Hf2MoSi2 in P4/mbm, #127
functional: r2SCAN
cell volume V (10 atoms): 165.9 Å³

tin monoxide (SnO) in Pmn21, #31
functional: r2SCAN+rVV10
cell volume V: 76.08 Å³
number of atoms in the cell: 4

Pb6SeS5 in P-62m, #189
functional: r2SCAN0
cell volume V (12 atoms): 325.6 Å³
volume per atom: 27.13 Å³

Ba2In in P-62m
functional: r2SCAN
cell volume V (9 atoms): 414.5 Å³
volume per atom: 46.06 Å³

BeAg2HfTe3Se in P1
functional: r2SCAN
cell volume V (8 atoms): 229.6 Å³

cubic ruthenium tetroxide
functional: r2SCAN+rVV10
cell volume V: 573.6 Å³
number of atoms in the cell: 40

SnGeCSi5 in P222, #16
functional: LDA
cell volume V: 147.9 Å³
number of atoms in the cell: 8

Bi(HF)(BF4)2F in P21/m, #11
functional: r2SCAN+rVV10
cell volume V: 325.4 Å³
number of formula units Z: 2

ZrNiBi in F-43m
functional: r2SCAN+rVV10
cell volume V: 240.1 Å³
number of formula units Z: 4

ZrTi2N3 in I4/mmm, #139
functional: LDA
cell volume V (Z = 2): 120.7 Å³
volume per atom: 10.06 Å³

lanthanum cobalt manganite (La2CoMnO6) in Fm-3m, #225
functional: PET-OMat-S (machine-learned potential)
cell volume V (Z = 4): 463.8 Å³

Ti5Al2C3 MAX phase
functional: SevenNet-l3i5 (machine-learned potential)
cell volume V (hexagonal axes): 398.7 Å³
number of formula units Z: 3

Mn3Ge in P63/mmc, #194
functional: PET-OMat-S (machine-learned potential)
cell volume V (8 atoms): 92.73 Å³

ordered Sn0.875Ge0.125 in I-42m, #121
functional: HSE06
cell volume V: 420.2 Å³
number of atoms in the cell: 16
volume per atom: 26.26 Å³

GeSb4Se7 in P-3m1, #164
functional: r2SCAN+rVV10
cell volume V (12 atoms): 316.1 Å³

CoPt2Cu3 in Cmcm, #63
functional: PBEsol
cell volume V (24 atoms): 303.4 Å³

Na2CrMoS4 in P2/c
functional: r2SCAN
cell volume V (16 atoms): 291.7 Å³
volume per atom: 18.23 Å³

BaRaZrSnO6 in F-43m, #216
functional: PET-MAD-S 1.6 (machine-learned potential)
cell volume V (40 atoms): 591.3 Å³

Pb4SSe3 in R-3m
functional: PBEsol
cell volume V (hexagonal axes): 664.7 Å³
number of formula units Z: 3
volume per atom: 27.69 Å³

ScAs in P63/mmc
functional: PBEsol
cell volume V (8 atoms): 161.0 Å³
volume per atom: 20.13 Å³

Li6Cr2MnF18 in P-3m1
functional: PBE+U
cell volume V: 292.4 Å³
number of formula units Z: 1

CoPtCu6 in P-6m2
functional: EAM (force field)
cell volume V: 93.25 Å³
number of atoms in the cell: 8

Zr2TaNbGe2 in P-4m2, #115
functional: MS1
cell volume V: 110.5 Å³
number of formula units Z: 1

M'-holmium tantalate
functional: r2SCAN
cell volume V (Z = 2): 144.8 Å³